When SnZn2SiAs4 (space group I-4) is calculated with r2SCAN, the volume is 23 Å³ per atom.

When ordered In0.2Al0.8P (space group R3m) is calculated with r2SCAN, the volume is 21 Å³ per atom.

When Sc2CoCGe (space group C2/m) is calculated with r2SCAN, the mean distance from the C site to its 9 nearest neighbours is 2.442 Å.

When holes in SnMg2GeP4 (space group I-4) is calculated with HSE06 + SOC, the highest power factor over relaxation time (300 K) is 15 ×10¹⁰ W/(m K² s), the highest power factor over relaxation time (600 K) is 43 ×10¹⁰ W/(m K² s) and the highest power factor over relaxation time (900 K) is 68 ×10¹⁰ W/(m K² s).

When Nb6CN5 (space group P-6m2) is calculated with r2SCAN, the density of states within about 0.4 eV of the Fermi level is 0.279 states/eV per atom.

We ran HSE06 on IrAgS2 (space group P-3m1) and found that its theoretical smallest direct gap is 1.646 eV, its elastic constant C11 is 190.7 GPa, its elastic constant C12 is 78.46 GPa, its elastic constant C13 is 76.07 GPa, its elastic constant C33 is 113.4 GPa and its elastic constant C44 is -2.49 GPa.

When Os2NiBa3O9 (space group P-3m1) is calculated with HSE06, the theoretical band gap is 2.4 eV.

When C28H22CuF12N8OP2 (space group C2) is calculated with r2SCAN+rVV10, the energy above hull is 230 meV/atom, the cohesive energy is 5.03 eV/atom and the density is 1.89 g/cm³.

We ran BEEF-vdW on an In3Ag7(100) slab (space group C2/m) (7.3 Å film) and found that its density of states within about 0.2 eV of the Fermi level is 0.468 states/eV per atom.

We ran PBEsol on W6Nb4MoTa (space group I4/mmm) and found that its theoretical band gap is 0.0 eV.

We ran r2SCAN on AlZnIr2Fe2Ti2 (space group P-4m2) and found that its electrons per atom (filled shells, Zn 3d) is 9.9, its band centre from the Fermi level (filled shells, Zn 3d) is -7.11 eV, its electrons per atom (filled shells, Al 3p) is 2.5 and its band centre from the Fermi level (filled shells, Al 3p) is -3.72 eV.

When B3PAsSb (space group Cm) is calculated with GLLB-SC, the theoretical smallest direct gap is 1.396 eV.

We ran r2SCAN on Ru3NbO8 (space group C2/m) (at 5 GPa) and found that its longest distance from Nb to its first shell of neighbours is 1.987 Å and its change in volume is -1.803 %.

When ordered Ba0.75Sr0.25Ag (space group Pmm2) is calculated with r2SCAN, the field gradient Vzz (Sr) is 2.29 ×10²¹ V/m², the field gradient's asymmetry (Sr) is 0.21, the quadrupole coupling size (Sr) is 16.9 MHz and the highest NQR line (Sr) is 2.81 MHz.

When the AlxGa1−xAs (x = 0.4375)/germanium interface, coherently strained to (110)-oriented GaAs is calculated with HSE06 + SOC, the hole barrier from the first layer into the second is -0.875 eV, the theoretical first layer's gap is 1.921 eV and the theoretical second layer's gap is 0.711 eV.

When holes in GeS2O8 (space group C2/c) is calculated with HSE06 + SOC (remark: The holes are so heavy that they may hop rather than move in bands, which the calculation assumes), the highest power factor over relaxation time (300 K) is 7.8 ×10¹⁰ W/(m K² s), the highest power factor over relaxation time (600 K) is 9.3 ×10¹⁰ W/(m K² s) and the highest power factor over relaxation time (900 K) is 9.6 ×10¹⁰ W/(m K² s).

We ran r2SCAN on YAu9Zn3 (space group C2/m) and found that its permittivity at 633 nm (ε1) is -16 and its permittivity at 633 nm (ε2) is 14.

We ran HSE06 on BiInF6 (space group R-3) (remark: doubtful) and found that its mean electron mass is 0.55 electron masses.

When Cu6SnO8 (space group Fm-3m) is calculated with r2SCAN, the nearest neighbours (Cu–O) is 1.92 Å and the nearest neighbours (Sn–O) is 2.21 Å.

When Ga2Ag2Te3Se (space group C2) (temperature: 450) is calculated with r2SCAN+rVV10, the lattice thermal conductivity along c at 450 K by the Boltzmann equation in r2SCAN is 0.70 W/(m K).

When FeCr4Ta5 (space group P4/mmm) is calculated with r2SCAN, the nearest neighbours (Ta–Fe) is 2.66 Å and the nearest neighbours (Ta–Cr) is 2.67 Å.

When the H_{i} defect in HfLi2O3 (space group C2/c) is calculated with DD-RSH-CAM, the transition level above valence band (+1/-1) is 5.63 eV and the transition level below conduction band (+1/-1) is 2.04 eV.

When Al2Cr5C3 (space group R-3m) is calculated with r2SCAN, the volume is 11 Å³ per atom.

We ran r2SCAN on Pd4Ca3Ge4 (space group I-43m) and found that its mean Bader basin volume (Ca) is 15.1 Å³, its mean Bader basin volume (Pd) is 22.5 Å³ and its mean Bader basin volume (Ge) is 23.1 Å³.

When PdCuCl6 (space group C2/m) is calculated with r2SCAN+U+rVV10, the mean field temperature is 33 K, the Curie Weiss temperature is -33 K, the magnon bandwidth is 17 meV and the fastest magnon speed is 18 km/s.

When bertrandite Be4Si2O9H2 is calculated with r2SCAN, the mean Bader basin volume (Be) is 1.4 Å³, the mean Bader basin volume (H) is 2.4 Å³, the mean Bader basin volume (Si) is 2.7 Å³ and the mean Bader basin volume (O) is 15.1 Å³.

We ran r2SCAN+rVV10 on Fm-3m nickel oxide (100)/P4/nmm actinium oxybromide (001) and found that its work of separation is 0.47 J/m², its shortest distance across is 2.85 Å and its interface dipole is 0.64 eV.

When ZnNiGe2O6 (space group C2/c) is calculated with Boltzmann equation in the hybrid HSE06 (remark: without scattering by spins), the ratio of the best direction's lattice thermal conductivity to the worst's at 300 K by the Boltzmann equation in HSE06 is 2.22, the lattice thermal conductivity in its worst direction at 300 K by the Boltzmann equation in HSE06 is 4.04 W/(m K) and the mean lattice thermal conductivity in HSE06 at 300 K is 6.02 W/(m K).

When ZnPt4Sc3 (space group P4/mmm) is calculated with r2SCAN, the shear modulus is 53.1 GPa, the Young's modulus is 143 GPa, the Poisson ratio is 0.35, the density is 12.1 g/cm³, the hydrostatic bulk modulus is 159 GPa and the universal anisotropy index is 0.78.

When GaRhY (space group Pnma) is calculated with r2SCAN, the rms displacement along one axis at 298 K (Y) is 0.092 Å, the rms displacement along one axis at 298 K (Rh) is 0.095 Å and the rms displacement along one axis at 298 K (Ga) is 0.096 Å.

We ran HSE06 on the (100) surface of Cr2XeF10 (space group P-1) (ending in F over XeF, from the bulk band edges) and found that its surface ionization energy is 9.2 eV.

We ran r2SCAN on Ir3Zr on a-Al2O3 (remark: a learned potential made the glass; this method failed a lab check: effective work function on HfO₂) and found that its effective work function is 4.344 eV.